Calculated properties

Ba5InAl5 [P-6m2] by r2SCAN meta-GGA → rigidity modulus 17.7 GPa, Young modulus 44.1 GPa, ν 0.24, crystallographic density Dx 4.28 g/cc, bulk modulus B 28.5 GPa, universal anisotropy index A^U 0.08